{"formula": "Cl₃CsSn", "sg": "Cmcm, no. 63", "measured": "Cl3CsSn (monoclinic, P21/c): density = 3.46 g/cm³ (single crystal, X-ray density)", "xc": "r²SCAN+rVV10", "density [g/cm³]": 3.74, "energy above competing phases [meV/atom]": 43, "cohesive energy [eV/atom]": 3.32}
{"formula": "K₂Se₄TiZn", "sg": "C222, no. 21", "xc": "r²SCAN+rVV10", "net moment [μB/atom]": 0.00}